Simulation summary

Al₂Co (Fm-3m, #225)
functional: r2SCAN
conventional cell volume: 176.3 Å³
number of atoms in the cell: 12

Sn₄AlAg₃Sr₂ (P-4m2, #115)
functional: r2SCAN
unit cell volume (Z = 1): 253.0 Å³

CuPo (P-3m1, #164)
functional: r2SCAN
volume of the conventional unit cell (Z = 2): 105.5 Å³

BaPdGeSi2 (I4mm)
functional: PBEsol
volume of the unit cell: 199.3 Å³
number of formula units Z: 2

VHfO₄ (P-4m2, #115)
functional: MACE-MPA-0 (machine-learned potential)
volume of the conventional unit cell (Z = 1): 62.99 Å³
volume per atom: 10.50 Å³

ZrSi3C4 (P3m1)
functional: GFN1-xTB (tight binding)
cell volume: 204.3 Å³
number of atoms in the cell: 16
volume per atom: 12.77 Å³

TbPtIn (P-62m)
functional: PBE
unit-cell volume: 199.6 Å³
number of atoms in the cell: 9

MoW₂NbSi₈ (Cmmm, #65)
functional: PET-OMat-S (machine-learned potential)
cell volume: 334.0 Å³
number of formula units Z: 2

Y₂Mg (I4/mmm, #139)
functional: r2SCAN+rVV10
cell volume: 176.4 Å³
number of formula units Z: 2

C₈H₁₀N₈O₄Zn₂ (C2/c, #15)
functional: r2SCAN+rVV10
volume of the unit cell (128 atoms): 1571 Å³
volume per atom: 12.27 Å³

Pb7Sn3 (C2/m)
functional: HSE06
unit cell volume (20 atoms): 598.1 Å³

ZnMn2SiS5 (C2)
functional: r2SCAN+rVV10
cell volume V: 753.8 Å³
number of atoms in the cell: 36
volume per atom: 20.94 Å³

AgScSrTe₃ (Cmcm, #63)
functional: BLYP
volume of the conventional unit cell: 751.6 Å³
number of atoms in the cell: 24

titania (TiO₂) (C2/c, #15)
functional: PBEsol
unit cell volume: 784.3 Å³
number of atoms in the cell: 48
volume per atom: 16.34 Å³

U₂LiRbSe₄ (Cmcm, #63)
functional: r2SCAN+rVV10
unit-cell volume (32 atoms): 897.3 Å³

V₃Au₂S₆Te (P-62m, #189)
functional: vdW-DF-cx
unit cell volume: 206.2 Å³
number of atoms in the cell: 12
volume per atom: 17.18 Å³

KGdB₄H₁₆ (P2₁/c, #14)
functional: r2SCAN
volume of the conventional unit cell (44 atoms): 440.9 Å³

Bi₂Se₅ (C2/m, #12)
functional: GFN1-xTB (tight binding)
conventional cell volume: 347.3 Å³
number of formula units Z: 2
volume per atom: 24.81 Å³

RbCs₃Te₂Cl₈Br₄ (P-4m2, #115)
functional: r2SCAN
cell volume (18 atoms): 611.7 Å³

ZnAu₃ (P4/mmm, #123)
functional: r2SCAN
volume of the unit cell: 66.26 Å³
number of atoms in the cell: 4

Ru₂TaMg (Fm-3m, #225)
functional: CHGNet 0.3.0 (machine-learned potential)
unit cell volume (16 atoms): 245.7 Å³

Pd₂Ge (I4/mmm, #139)
functional: PBEsol
volume of the conventional unit cell: 96.91 Å³
number of atoms in the cell: 6
volume per atom: 16.15 Å³

NbSe₅ (Cmcm, #63)
functional: optB86b-vdW
unit cell volume (24 atoms): 594.5 Å³

Au₂Ag₂Mg₆Ba (Amm2, #38)
functional: PET-OMAD-S (machine-learned potential)
conventional cell volume (22 atoms): 478.2 Å³

CsBiO2 (C2/c)
functional: r2SCAN+rVV10
unit cell volume (16 atoms): 374.7 Å³

gallium antimonide (GaSb)
functional: LAK
conventional cell volume: 246.2 Å³
number of atoms in the cell: 8

MoWY₂Ge₂C (Cm, #8)
functional: PBEsol
cell volume: 247.5 Å³
number of formula units Z: 2
volume per atom: 17.68 Å³

Hf5RhSb2 (I4/mcm)
functional: r2SCAN
cell volume V: 665.3 Å³
number of formula units Z: 4

Sc₃MgN₃ (Pm-3m, #221)
functional: PBE
unit-cell volume (7 atoms): 90.37 Å³

Mo₄V₃Pd₄N₅ (P-6m2, #187)
functional: r2SCAN
unit cell volume: 181.9 Å³
number of atoms in the cell: 16
volume per atom: 11.37 Å³

MgTmSn (I4/mmm)
functional: r2SCAN
conventional cell volume: 309.9 Å³
number of formula units Z: 4

IrZrP (F-43m, #216)
functional: r2SCAN+D3(BJ)+SOC
conventional cell volume: 214.5 Å³
number of atoms in the cell: 12
volume per atom: 17.88 Å³